[r2SCAN meta-GGA] Hf3N4 (Pnma), (001) surface: surface ionization potential (IP) = 5.13 eV
[r²SCAN+D4] sodium zinc arsenate (I-4, no. 82): formation energy per atom = -1.70 eV/atom
[r2SCAN meta-GGA] Y3Pd2Au (P21/m): 400–700 nm absorption cross section per volume of a sphere in water in the small-particle limit = 24 μm²/μm³, 700–1350 nm absorption cross section per volume of a sphere in water in the small-particle limit = 6.7 μm²/μm³
[r²SCAN+rVV10] Mg2Ge(110) [Fm-3m] on a RbLaO2(10-14) [R-3m] substrate: work of separation = 0.839 J m-2, closest atomic contact across the interface = 1.95 Å, interfacial dipole = 2.74 eV
[r²SCAN+rVV10] NiTe (R-3m): C11 = 93.5 GPa, C12 = 39.1 GPa, C13 = 27.1 GPa, C33 = 64.7 GPa, C44 = 16.9 GPa, C14 = -3.1 GPa
[r2SCAN meta-GGA] lanthanum dititanate (C2/m, no. 12): electric field gradient (EFG) Vzz at lanthanum nuclei = -15.9 ×10²¹ V/m², quadrupole asymmetry parameter for lanthanum = 0.88, magnitude of the La quadrupole coupling constant = 79.2 MHz, max. NQR freq. (La) = 15.6 MHz, electric field gradient (EFG) Vzz at titanium nuclei = 2.55 ×10²¹ V/m², quadrupole asymmetry parameter for titanium = 0.52
[DFT (PBEsol)] LiPtSr2 (R3m, no. 160), using the Sr2PtZn cell parameters (remark: doubtful): mean Fermi velocity ⟨vF⟩ = 4.145 10⁵ m/s
[r2SCAN meta-GGA] Ga3Pt4Sr2Zr (P-4m2, no. 115): magnitude of the Zr quadrupole coupling constant = 22.2 MHz, max. NQR freq. (Zr) = 6.67 MHz
[r²SCAN with HSE06's shift] a-Hf0.8Y0.2O0.815N0.723 (remark: a learned potential made the glass): calculated optical band gap Eg from the Tauc plot = 3.274 eV, refractive index at 633 nm = 2.415
[r2SCAN meta-GGA] Co2NiSc3 (P4/mmm, no. 123): Js = 0.11 T, P(EF) = 42 %
[r²SCAN+rVV10] F5GaIn2 (C2/c, no. 15): frequency of the highest phonon mode = 594 cm-1, zone-center wavenumber νLO of the highest longitudinal mode = 593 cm-1, arithmetic mean of the phonon frequencies = 220 cm-1, Debye temp. (from avg. phonon frequency) = 422 K, widest gap in the phonon density of states = 27 cm-1, zero-point energy = 40.9 meV/atom
[r2SCAN meta-GGA] CaCo4Sc (F-43m, no. 216): Ca local moment = -0.20 μ_B, Sc local moment = -0.54 μ_B, Co local moment = 1.70 μ_B
[r²SCAN + spin-orbit coupling] B2 CoGa (Pm-3m, no. 221): local orbital moment on Co for spin quantisation along the c axis = 0.023 μ_B
[r2SCAN meta-GGA] Ir4Si3Sn (Pm, no. 6): Si 3p orbital occupancy per atom = 2.6, centroid of the occupied Si 3p PDOS (EF = 0) = -4.38 eV
[r2SCAN meta-GGA] Mg3CdO2S2 (C2): lowest optical phonon frequency at Γ (imaginary shown as negative) = 98.00 cm-1, orientationally averaged electronic relative permittivity εr,∞ = 4.087, long-wavelength index of refraction (isotropic average) = 2.022
[r2SCAN meta-GGA] CuLa2O12Sr2Ti3 (P4/mmm, no. 123): calculated VBM–CBM gap = 0.08 eV
[r2SCAN meta-GGA] CeLaPd6 (P4/mmm, no. 123): largest principal plasma frequency = 2.88 eV, ρ0λ along the best axis = 25.9 ×10⁻¹⁶ Ω m²
[r2SCAN meta-GGA] Al3Nb12W (Pmmm, no. 47): CIELAB lightness L* = 83, redness (a*) = 0.00, CIELAB b* = 3, C* value in CIELAB color space = 3
[r2SCAN meta-GGA] YRhTe (F-43m): vibrational contribution to the free energy at 50 K = 25 meV/atom, vibrational contribution to the free energy at 100 K = 20 meV/atom, vibrational contribution to the free energy at 200 K = -2 meV/atom, vibrational contribution to the free energy at 298 K = -35 meV/atom, vibrational contribution to the free energy at 600 K = -181 meV/atom, vibrational contribution to the free energy at 1000 K = -435 meV/atom
[r²SCAN+rVV10] La3SSb2 (Immm, no. 71): reflectance at 450 nm = 34 %, reflectance at 550 nm = 32 %, reflectance at 633 nm = 31 %, reflectance at 650 nm = 31 %
[r2SCAN meta-GGA] GaPd2Sr5 (I4/mcm, no. 140): Pd 4d orbital occupancy per atom = 9.7, centroid of the occupied Pd 4d PDOS (EF = 0) = -2.76 eV, Ga 4s orbital occupancy per atom = 1.7, centroid of the occupied Ga 4s PDOS (EF = 0) = -5.54 eV, Ga 4p orbital occupancy per atom = 3.4, centroid of the occupied Ga 4p PDOS (EF = 0) = -0.81 eV
[revTPSS] Ga2Pd2Pt (C2, no. 5) (remark: doubtful: it includes the strain energy of another functional's geometry): formation energy per atom = -0.51 eV/atom
[r²SCAN+rVV10] Zr(SeO3)2 (R-3): atomic volume = 16.2 Å³ per atom
[r2SCAN meta-GGA] Ba3O9PtRuY (C2/m, no. 12): E above hull = 8 meV/atom, cohesive energy (E_coh) = 5.59 eV/atom, mass density = 7.04 g cm⁻³, formation energy with SOC = -2.412 eV/atom
[r²SCAN with HSE06 band edges] indium vanadate (Cmcm, no. 63), Ni replacing In: ε(+/0) − Ev = 1.24 eV, Ec − ε(+/0) = 3.47 eV, ε(0/-) − Ev = 1.81 eV, Ec − ε(0/-) = 2.90 eV
[r2SCAN meta-GGA] AsIn2O8W (Cmmm, no. 65), using the WIn2SbO8 cell parameters: lowest optical phonon frequency at Γ (imaginary shown as negative) = -201.8 cm-1
[r²SCAN+rVV10 with HSE06 band edges] CaWO4(001) [I4_1/a] on a BiVO4(010) [C2/c] substrate: valence-band edge of CaWO4 above that of BiVO4 = -1.18 eV, conduction-band edge of CaWO4 above that of BiVO4 = 1.26 eV
[r2SCAN meta-GGA] Ca3NiCu2Al6 (R-3m): G-modulus = 56.3 GPa, modulus of elasticity in tension = 136 GPa, ν = 0.21, mass density = 3.57 g cm⁻³, modulus of hydrostatic compression = 79.0 GPa, A^U = 0.03
[r²SCAN+rVV10] AtFK2 (P4/nmm, no. 129): minimum K–F interatomic distance = 2.50 Å, minimum K–At interatomic distance = 3.56 Å
[HSE06 hybrid DFT] LiNb3O8 (Cmcm): electronic dielectric constant = 3.64, index of refraction = 1.91, birefringence magnitude = 0.208, electronic zero-frequency reflectivity R(0) = 0.098, αe = 19.4 Å³ per formula unit
[r2SCAN meta-GGA] CrB on 3C-SiC(001): interfacial energy = 2.96 J m-2
[r2SCAN meta-GGA] chalcopyrite silver aluminium sulfide (remark: signs depend on the cell's orientation): purely electronic Pockels coefficient r41 = -0.52 pm/V, purely electronic Pockels coefficient r63 = -0.48 pm/V